Calculated properties

- Pb₄MgSe₄Te (I4mm, tetragonal): GFN1-xTB (tight binding) unit cell volume (20 atoms) 519.1 Å³
- zinc-blende AlP: DFT-PBEsol unit cell volume 163.8 Å³, number of atoms in the cell 8, volume per atom 20.47 Å³
- CdMgKCsSb₂ (Pmm2, orthorhombic): PBEsol+D3(BJ) unit cell volume 188.8 Å³, number of atoms in the cell 6
- SnGe₂N₄ (Imma, orthorhombic): DFT (LDA) unit cell volume (28 atoms) 298.8 Å³